[r2SCAN meta-GGA] La2InSn2 [Pbam]: total magnetic moment = 0.00 μB per formula unit
[r2SCAN meta-GGA] triclinic Ag₂Au₈Cr [P1̄] (remark: not the ground state): total magnetic moment = 4.13 μB per formula unit
[DFT (PBEsol)] rhombohedral CuMg₇O₈ [R3̄m] (remark: another spin order may be lower): total magnetic moment = 1.00 μB per formula unit
[revTPSS] rhombohedral Ti₂SrB₂O₇ [R32] (remark: another spin order may be lower): total magnetic moment = 2.00 μB per formula unit
[r2SCAN meta-GGA] TaRe2C [I4/mmm]: total magnetic moment = 0.00 μB per formula unit
[r2SCAN meta-GGA] cubic FeW [Pm3̄m]: total magnetic moment = 1.95 μB per formula unit
[r2SCAN+rVV10] tetragonal AgRb₂Cl₄ [P4/mmm]: total magnetic moment = 0.00 μB per formula unit
[r2SCAN meta-GGA] orthorhombic Hg₂Ag₃Sc [Amm2]: total magnetic moment = 0.00 μB per formula unit